1. LaNiPtSn₂ [P2₁/m, monoclinic]: r2SCAN meta-GGA nearest-neighbour bond length d(Ni–Sn) 2.52 angstrom, nearest-neighbour bond length d(Pt–Sn) 2.68 angstrom, nearest-neighbour bond length d(La–Ni) 2.99 angstrom
2. Ag₅Sc₂F₁₂ [C2/m, monoclinic]: r2SCAN meta-GGA nearest-neighbour bond length d(Sc–F) 2.04 angstrom, nearest-neighbour bond length d(Ag–F) 2.08 angstrom
3. Pb4SeS3 [Cmmm]: r²SCAN+rVV10 nearest-neighbour bond length d(Pb–S) 2.96 angstrom, nearest-neighbour bond length d(Pb–Se) 3.03 angstrom
4. Ti₃TaMn₄ [Pmmm, orthorhombic]: r2SCAN meta-GGA nearest-neighbour bond length d(Ti–Mn) 2.58 angstrom, nearest-neighbour bond length d(Ta–Mn) 2.62 angstrom
5. RbNaIn4 [P6/mmm]: r2SCAN meta-GGA closest In–In contact distance 2.91 angstrom, nearest-neighbour bond length d(Na–In) 3.35 angstrom, nearest-neighbour bond length d(Rb–In) 3.98 angstrom
6. C₆H₆ClNO₂S [Cc, monoclinic]: r²SCAN+rVV10 nearest-neighbour bond length d(H–N) 1.02 angstrom, nearest-neighbour bond length d(C–H) 1.08 angstrom, closest C–C contact distance 1.39 angstrom, nearest-neighbour bond length d(O–S) 1.44 angstrom, nearest-neighbour bond length d(C–Cl) 1.73 angstrom
7. AcNiRuO₆ [P312, trigonal]: r²SCAN+U nearest-neighbour bond length d(Ni–O) 1.87 angstrom, nearest-neighbour bond length d(Ru–O) 1.94 angstrom, nearest-neighbour bond length d(Ac–O) 2.50 angstrom
8. PbTiF₅ [C2/c, monoclinic]: r²SCAN+U nearest-neighbour bond length d(Ti–F) 1.90 angstrom, nearest-neighbour bond length d(Pb–F) 2.41 angstrom
9. ZrTi₂Mn₉ [C2/m, monoclinic]: r2SCAN meta-GGA closest Mn–Mn contact distance 2.41 angstrom, nearest-neighbour bond length d(Ti–Mn) 2.79 angstrom, nearest-neighbour bond length d(Zr–Mn) 2.88 angstrom
10. Ba₃Sr₆Pt [R-3m, rhombohedral]: r2SCAN meta-GGA nearest-neighbour bond length d(Sr–Pt) 2.99 angstrom, nearest-neighbour bond length d(Ba–Sr) 4.38 angstrom
11. CaMn₄Se₈ [R-3m, rhombohedral]: r2SCAN meta-GGA nearest-neighbour bond length d(Mn–Se) 2.52 angstrom, nearest-neighbour bond length d(Ca–Se) 2.92 angstrom
12. Rb2CaCeS4 [P2/m]: r²SCAN+rVV10 nearest-neighbour bond length d(Ce–S) 2.70 angstrom, nearest-neighbour bond length d(Ca–S) 2.85 angstrom, nearest-neighbour bond length d(Rb–S) 3.26 angstrom
13. NaLi₃FeH₆ [R-3m, rhombohedral]: r2SCAN meta-GGA nearest-neighbour bond length d(Fe–H) 1.61 angstrom, nearest-neighbour bond length d(Li–H) 1.95 angstrom, nearest-neighbour bond length d(Na–H) 2.46 angstrom
14. Sn4Te3S [R-3m]: r²SCAN+rVV10 nearest-neighbour bond length d(Sn–S) 2.94 angstrom, nearest-neighbour bond length d(Sn–Te) 3.15 angstrom
15. SrMn4O8 [R-3m]: r²SCAN+U nearest-neighbour bond length d(Mn–O) 1.91 angstrom, nearest-neighbour bond length d(Sr–O) 2.52 angstrom
16. MnNi₁₂Cu₃ [P4/mmm, tetragonal]: r2SCAN meta-GGA nearest-neighbour bond length d(Ni–Cu) 2.47 angstrom, closest Ni–Ni contact distance 2.47 angstrom, nearest-neighbour bond length d(Mn–Ni) 2.48 angstrom